Calculations on Al3GaC2O2 in Fmm2 with PBEsol yield a unit cell volume of 365.8 Å³ and a number of formula units Z of 4.

Calculations on TaTiCN in Pmm2 with r²SCAN yield a unit cell volume of 43.02 Å³ and a number of formula units Z of 1.

Calculations on Zn5S3Se2 in R3m with r²SCAN yield a unit cell volume (hexagonal axes) of 623.9 Å³ and a number of formula units Z of 3.

With SevenNet-l3i5 (machine-learned potential), we obtain for MnRu5Sn6 in C2/m a unit cell volume (Z = 2) of 474.5 Å³.

Calculations on BaSr3Ga4Si4 in P-6m2 with PBEsol yield a unit cell volume of 286.7 Å³ and a number of formula units Z of 1.

With r2SCAN+rVV10, we obtain for Hf2Se3 in Cc a unit cell volume (40 atoms) of 888.8 Å³.

Calculations on Bi2IBr in C2/m with MACE-MPA-0+D3(BJ) (machine-learned potential) yield a volume of the unit cell of 609.2 Å³, a number of formula units Z of 4 and a volume per atom of 38.07 Å³.

With PET-OMat-S (machine-learned potential), we obtain for ZrAgCu4 in F-43m a volume of the conventional unit cell (Z = 4) of 339.9 Å³ and a volume per atom of 14.16 Å³.

With HSEsol, we obtain for GaAl4BAs6 in P3m1 a conventional cell volume (12 atoms) of 251.3 Å³.

With SevenNet-0+D3(BJ) (machine-learned potential), we obtain for LiLu2NbO6 in R3 a cell volume V (hexagonal axes, 30 atoms) of 374.3 Å³ and a volume per atom of 12.48 Å³.

Calculations on Pd3Nb2O8 in P-1 with HSE12s yield a unit cell volume of 176.2 Å³ and a number of atoms in the cell of 13.

Calculations on Pb5As4 in P-3m1 with optB86b-vdW yield a conventional cell volume of 248.4 Å³ and a number of atoms in the cell of 9.